Calculated properties

Task: estimate the r²SCAN with spin–orbit coupling result for wurtzite boron monoarsenide.
Answer: intrinsic carrier concentration at 900 K 2.7e+16 cm^-3

Q: What does HSE06 with spin–orbit coupling give for SrMg<sub>2</sub>BiSb (P3m1, No. 156)?
A: The intrinsic carrier concentration at 600 K is 9e+15 cm^-3 and the intrinsic carrier concentration at 900 K is 3e+17 cm^-3.